Computed values

In2Ni4SbSn (space group Pm)
functional: r2SCAN
cell volume: 128.6 Å³
number of atoms in the cell: 8
volume per atom: 16.08 Å³

O3Y2 (space group R-3c)
functional: PBE
cell volume (hexagonal axes): 443.0 Å³
number of atoms in the cell: 30
volume per atom: 14.77 Å³

AsBaCoO6 (space group P312)
functional: r2SCAN+rVV10
cell volume: 119.0 Å³
number of atoms in the cell: 9

CoCuIr4O8 (space group F-43m)
functional: MACE-MPA-0 (machine-learned potential)
cell volume: 656.8 Å³
number of atoms in the cell: 56